| Crystal | Space group | Method | Remark | Magnetic moment per formula unit [μB] |
|---|---|---|---|---|
| NaSr5Ge5N2 | Pmmn | DFT (r2SCAN) | - | 0.00 |
| Sr2Ge3 | Cmcm | DFT (r2SCAN) | - | 0.00 |
| RbLa2PS2 | P-3m1 | r²SCAN+rVV10 | - | 0.00 |
| B27 FeB | - | DFT (r2SCAN) | - | 2.05 |
| CoCu | P-6m2 | PW91 | - | 1.51 |
| wolframite-type FeVO4 | - | hybrid DFT (HSE06) | - | 0.00 |
| TlVO3 | Pbcm | r²SCAN+rVV10 | - | 0.00 |
| CoCl2·2H2O | C2/m | r²SCAN+U+rVV10 | - | 0.00 |
| Ag3Zn4F12 | Im-3 | DFT (r2SCAN) | - | 1.00 |
| AlSi2P5 | Cm | DFT (r2SCAN) | - | 0.00 |
| Co3Ga2Sn2 | Cm | DFT (LDA) | another spin order may be lower | 1.55 |
| Ca4Rh3Ir3Al2 | P-6m2 | DFT (r2SCAN) | - | 0.00 |
| BaMn2Bi2 | P2_1/m | hybrid DFT (HSE06) | not the ground state; doubtful: it relaxed to a cell whose proportions differ from the given one's by over 8% | 9.92 |
| Sc2MgFe | P4/mmm | DFT (r2SCAN) | - | 0.95 |
| Sr3(BO3)2 | R-3c | DFT (r2SCAN) | - | 0.00 |
| LiZn2VMoO8 | R3 | DFT (r2SCAN) | - | 0.00 |
| Nb2VO7 | Pnna | r²SCAN+U+rVV10 | the magnetic order is undecided | 1.0 |
| ZrV2S2Se4 | C2 | rev-vdW-DF2 | another spin order may be lower | 2.14 |
| VW2B4 | Immm | DFT (r2SCAN) | - | 0.00 |
| quaternary Heusler CrFeCoGe | F-43m | DFT (r2SCAN) | another spin order may be lower | 3.00 |
| Sr2AuGe2 | C2/m | DFT (r2SCAN) | - | 0.00 |
| Li5Mg2Cu4Ge4 | F-43m | r²SCAN+rVV10 | - | 0.00 |
| MoCoPt2 | P4/mmm | DFT-PBEsol | - | 1.27 |
| Ba3Ir2B2 | I4/mcm | DFT (r2SCAN) | - | 0.00 |
| IrV2O6 | Cmmm | DFT (r2SCAN) | - | 1.08 |
| BaSr4O5 | R-3m | HSEsol | - | 0.00 |
| CsZnInAs2 | C2/m | HSE06+D3 | - | 0.00 |
| rhombohedral CrCl3 | - | LDA+U | - | 0.00 |
| TiCo6Si6 | P6/mmm | DFT (r2SCAN) | - | 0.98 |
| Li6TlNbO6 | R-3m | DFT (r2SCAN) | - | 0.00 |
| GdY7O12 | I2_12_12_1 | DFT (r2SCAN) | - | 7.0 |
| CsMoBr6 | R-3m | MS0 | - | 1.00 |